Simulation summary

Q: What does PBEsol give for Bi2GaIn (I-42d)?
A: The net magnetic moment is 0.00 μB per formula unit.

Q: What does HSE06 give for Sr2CaTi3O9 (P4/mmm)?
A: The total magnetic moment per formula unit is 0.00 μB.

Q: What does r2SCAN give for NaBaI3 (Cmcm)?
A: The magnetic moment is 0.00 μB per formula unit.

Task: estimate the r2SCAN+rVV10 result for B3Hf2 (R-3m).
Answer: total spin moment per formula unit 0.00 μB

Q: What does r2SCAN+rVV10 give for CeCl4H2La (P-6m2)?
A: The total spin moment is 0.00 μB/formula unit.

Task: estimate the r2SCAN result for SrCo4Al8 (I4/mmm).
Answer: magnetic moment 4.38 μB/formula unit

Q: What does r2SCAN give for O4RhV (I4_1md)?
A: The total magnetic moment per formula unit is 0.00 μB.

Q: What does PBE give for Cr3Hf9MnMo (P6_3/mmc) (remark: another spin order may be lower)?
A: The magnetic moment is 1.55 μB/formula unit.

Task: estimate the r2SCAN result for HgO4Si2 (F-43m).
Answer: magnetic moment per formula unit 0.00 μB

Q: What does PBE give for Mg3Y5 (Im-3m)?
A: The magnetic moment is 0.00 μB per formula unit.

Task: estimate the r2SCAN+rVV10 result for DySbSc (P4/nmm) (remark: 4f moments left out; the magnetic order is undecided).
Answer: magnetic moment 0.3 μB/formula unit

Task: estimate the r2SCAN+U+rVV10 result for ilmenite-type MnSnO3 (R-3).
Answer: magnetic moment 0.00 μB per formula unit